- Pt2HfSi [No. 63], (112) slab: RPBE ΔE_ads(CO) at the RPBE level -0.939 eV